DFT-r2SCAN gives cubic Sc₃NbO (space group Pm3̄m) a mean Bader charge (Sc) of 1.26 e, a mean Bader charge (Nb) of -2.22 e and a mean Bader charge (O) of -1.55 e.